| compound | space group | case | theory | result |
|---|---|---|---|---|
| RbAgCeBr6 | P-31c, trigonal | - | HSE06 | calculated direct band gap 1.86 eV; calculated band-gap energy (incl. SOC) 1.76 eV |
| BaNb2O6 | Pbam, orthorhombic | Co incorporated on the Nb sublattice | HSE06 | (-2/-3) triple acceptor level above the valence band 2.05 eV; (-2/-3) triple acceptor level below the conduction band 2.03 eV |
| C28H28O2P2 | P-1 | - | r2SCAN+rVV10 | calculated bandgap 4.3 eV |
| Y2Sc4Ge3O2 | I4/mmm, tetragonal | neutral Ge vacancy (9-fold site), 33-atom supercell | HISS | near-Fermi-level density of states (DOS, window half-width ≈ 0.4 eV) 0.454 states/eV per atom |